Crystal & Space group & Method & Volume per atom [Å3/atom] \\
\hline
Ag$_{3}$SrS$_{3}$ & R$\bar{3}$ & r2SCAN meta-GGA & 23.3 \\